Computed values

crystal  space group  theory  result
K1 Pa1 Pb1 S4  Imma  HSE06  calculated band gap 2.57 eV
CdVO3  Pnma  r²SCAN+U  modulus of rigidity 34.2 GPa; tensile modulus 91.6 GPa; Poisson's ratio 0.34; crystallographic density D_x 5.22 g/cc; K 88.8 GPa; universal anisotropy index A^U 0.34